With r2SCANh, we obtain for Ag23O32P7PbZn (P1) a theoretical band gap of 1.2 eV.
With DFT-HSE06, we obtain for Ba5H4S2 (R-3m) a theoretical band gap of 0.0 eV.